{"formula": "MnMgTe2", "sg": "P-4m2", "case": "(201) surface", "xc": "r²SCAN", "γ_surf [J m-2]": 0.5}
{"formula": "epsilon-dititanium nitride", "xc": "r²SCAN", "dimensionless electron–phonon coupling (EPC) strength λ": 0.36, "Σλ_ν/λ for the three lowest phonon branches (ν = 1–3) [%]": 23, "superconducting Tc [K]": 0.23, "anisotropic Tc [K]": 0.37, "McMillan superconducting critical temperature [K]": 0.27, "Allen–Dynes Tc [K]": 0.27}
{"formula": "Li4Mn3Fe(BO3)4", "sg": "P1", "xc": "r2SCAN+U", "density ρ [g/cm3]": 3.36, "energy relative to competing phases [meV per atom]": 3}
{"formula": "PtSrGeO5", "sg": "C2/c", "xc": "r2SCAN with spin–orbit coupling", "remark": "The undoped crystal's own electrons and holes change the coefficient by 10 μV/K or more up to 10¹⁹ per cm³ at 600 K and up to 10²⁰ at 900 K, and the second set's often at heavier doping and lower temperature too. Those values, of which some even have their sign reversed, hang on the gap, and on giving electrons and holes the same relaxation time. r2SCAN usually makes a gap too narrow. HSE06 gives these bands a gap of 1.90 eV", "undoped Seebeck coefficient α at 600 K (scattering rate ∝ DOS) [μV K⁻¹]": -470, "undoped Seebeck coefficient α at 900 K (scattering rate ∝ DOS) [μV K⁻¹]": -281}
{"formula": "RhPdAuBi", "sg": "F-43m", "xc": "r²SCAN", "CIE 1976 lightness": 77, "colour parameter a*": 0.00, "yellowness (b*)": 4, "C* value in CIELAB color space": 4}
{"formula": "InC3Br", "sg": "R-3m", "xc": "HSE", "calculated energy gap [eV]": 0.1}
{"formula": "Ti2Ga2La8O19", "sg": "Pm", "xc": "HSE", "calculated energy gap [eV]": 4.0}
{"formula": "crystalline Nb3ZrN4 gate electrode on a-HfSiO4, with 2 O/nm² at the interface", "xc": "r²SCAN", "remark": "a learned potential made the glass; this method failed its lab check", "effective work function of the metal on the dielectric [eV]": 4.772}
{"formula": "PuKN2", "sg": "R-3m", "xc": "r²SCAN", "N 2p orbital occupancy per atom": 3.8, "band center ε_2p − EF of occupied N states [eV]": -2.66}
{"formula": "Pd2Ga on 6H-SiC(000-1)", "xc": "r2SCAN with HSE06 band edges", "remark": "this method failed its lab check", "Ec − EF at the interface [eV]": 1.03, "EF − Ev at the interface [eV]": 1.88}
{"formula": "LaAu3(CN)6·3H2O", "sg": "P63/mcm", "xc": "r2SCAN+rVV10", "electron DOS mass mde [mₑ]": 0.58, "effective density of states in the conduction band at 300 K [cm⁻³]": 1.1e+19, "gap to the next-higher conduction band [eV]": 0.00, "hole effective mass mh* [mₑ]": 1.1, "mdh* [mₑ]": 2.6, "VB effective density of states at 300 K [cm⁻³]": 1.1e+20}
{"formula": "cubic rubidium tetrahydridoborate", "sg": "F-43m", "xc": "optB88-vdW", "C33 [GPa]": 39.0, "C44 [GPa]": 5.2, "C66 [GPa]": 5.2}